First-principles data

r2SCAN + SOC run on neodymium vanadium oxide (NdVO4) (#141), holes finished: peak thermoelectric power factor per relaxation time at room temperature = 28 ×10¹⁰ W/(m K² s), peak thermoelectric power factor per relaxation time at 600 K = 50 ×10¹⁰ W/(m K² s), peak thermoelectric power factor per relaxation time at 900 K = 59 ×10¹⁰ W/(m K² s)
r2SCAN + SOC run on As1 Sb1 Sn1 Zn1 (#9), CB electrons (remark: The undoped crystal's own electrons and holes change the coefficient by 10 μV/K or more up to 10¹⁸ per cm³ at 600 K and up to 10¹⁹ at 900 K, and the second set's often at heavier doping and lower temperature too. Those values hang on the gap, and on giving electrons and holes the same relaxation time. r2SCAN usually makes a gap too narrow. HSE06 gives these bands a gap of 0.45 eV) finished: peak thermoelectric power factor per relaxation time at room temperature = 8.6 ×10¹⁰ W/(m K² s), peak thermoelectric power factor per relaxation time at 600 K = 30 ×10¹⁰ W/(m K² s), peak thermoelectric power factor per relaxation time at 900 K = 57 ×10¹⁰ W/(m K² s)